Calculated properties

Bi2Te3-type In2Te3 (space group R-3m); rev-vdW-DF2; mass density 6.61 g/cm³; energy above the lowest-energy combination of other phases 24 meV/atom; electronic density of states at the Fermi level N(EF) 0.25 per eV per atom; vs measured: In2Te3 (F-43m): density = 5.798 g/cm³ (X-ray)
CaAu10Sn (space group Pmmm, #47); r2SCAN; electronic density of states N(EF) with SO coupling 0.40 per eV per atom
Pt2Ag3 (space group P2/m, #10), neutral V_{Ag} center (site 2 of 3), supercell of 30 atoms, under platinum-rich conditions; MACE-MPA-0 (machine-learned potential); formation energy E_f 1.00 eV
Fm-3m NaBr(110) on R-3m Sr2NI(10-14), fit 2; r²SCAN+rVV10; W_sep 0.474 J/m²; shortest film–substrate distance 2.66 Å; interface dipole barrier 0.188 eV
Sc5Ge2 (space group C2/c, #15); r2SCAN; mass density 4.03 g/cm³
Ba3GeO5 (space group P-43m, #215); SevenNet-l3i5 (machine-learned potential); min. optical phonon freq. at Γ (imag. as negative) 57.62 cm-1
K2SmPuTe4 (space group P2/m, #10); r²SCAN+rVV10; V/N 36.3 Å^3/atom
Ca4RuO6 (space group R-3c, #167), T = 600 K; r2SCAN; frequency at 50% cumulative lattice thermal conductivity 80 cm-1; frequency at 90% cumulative lattice thermal conductivity 288 cm-1
Ba3SrRu2O9 (space group C2/c, #15); r2SCAN; net magnetic moment μ 0.00 μB/atom
Ba2ScGaO5 (space group Imma, #74), CB electrons; r²SCAN with spin–orbit coupling; peak τ-scaled power factor σS²/τ at 300 K 3.4 ×10¹⁰ W/(m K² s); peak τ-scaled power factor σS²/τ at 600 K 9.3 ×10¹⁰ W/(m K² s); peak τ-scaled power factor σS²/τ at 900 K 16 ×10¹⁰ W/(m K² s)
ErAs on 6H-SiC(0001); r²SCAN with HSE06 band edges (remark: this method failed its lab check; 4f levels left out); Schottky barrier height for electrons 1.49 eV; Schottky barrier height for holes 1.42 eV
MgMn2Hg2Te5 (space group Imm2, #44); HSE06; largest atomic spin magnetic moment 4.513 Bohr magnetons
Re3S5Se (space group P3m1, #156); LDA (remark: doubtful: it includes the strain energy of another functional's geometry); E_form -0.38 eV per atom
CrMnFe2 (space group Immm, #71); r2SCAN; Cr 3d projected DOS at the Fermi level (states/eV per Cr atom) 0.35; Mn 3d projected DOS at the Fermi level (states/eV per Mn atom) 0.22; Fe 3d projected DOS at the Fermi level (states/eV per Fe atom) 0.35
Gd2UO6 (space group Immm, #71); r2SCAN; conduction-band density-of-states effective mass 11 m₀; Nc at 300 K 8.7e+20 cm⁻³; energy of the next same-spin conduction band above the lowest conduction band 0.39 eV; effective mass of holes 1.9 m₀; density-of-states mass md* for holes 3.1 m₀; Nv at 300 K 1.4e+20 cm⁻³
ordered Hf0.875Zr0.125O2 (space group P1, #1), V_{O} center, on the 1a site, fractional coordinates 0.19, 0.55, 0.4; DD-RSH-CAM; ε(+2/+1) − Ev 4.29 eV; Ec − ε(+2/+1) 2.67 eV; ε(+1/0) − Ev 4.81 eV; Ec − ε(+1/0) 2.14 eV
alpha-cupric iodate; r²SCAN+U; Λ50 (r2SCAN+U phonon BTE, 300 K) 14.8 nm; relative weight of four-phonon processes in the scattering of heat-conducting phonons at 300 K (r2SCAN+U Boltzmann transport) 13.5 %
sodium hexachloroniobate(V) (space group P21/c, #14); r²SCAN+rVV10; magnitude of e²qQ/h at the Nb site 10.3 MHz; highest Nb NQR frequency 1.71 MHz
Sr3Pd2Al9 (space group Immm); r2SCAN; V/N 21.1 Å^3/atom
orthorhombic ZrGe2(010)/hexagonal Nd2O3(0001) interface; r²SCAN+rVV10 with HSE06 band edges (remark: this method failed a lab check: a barrier's change between two metals on one substrate; 4f levels left out); Schottky barrier height for electrons 1.28 eV; Schottky barrier height for holes 3.99 eV
Tl2BaZnF6 (space group R-3, #148); r2SCAN; effective mass of conduction electrons within the a–b plane 0.57 m₀; c-axis electron effective mass 0.45 m₀
cubic zirconium oxide sulfide; r2SCAN; Kurtz–Perry effective second-harmonic generation coefficient dKP 19.7 pm/V; maximum second-order NLO coefficient d for co-polarized fundamental and SH waves 26.9 pm/V; refractive index (RI) 2.647; nonlinear optical Miller delta δM 0.091 pm/V
rhombohedral CdCl2(0001) with a rhombohedral InSe(0001) overlayer; r²SCAN+rVV10; W_sep 0.232 J/m²; shortest film–substrate distance 3.78 Å; interface dipole barrier 0.0498 eV
Ca2ZnO3 (space group Cmc21, #36); a fit to the RPA's screening (on r²SCAN's bands); screening parameter μ 1.36 Å⁻¹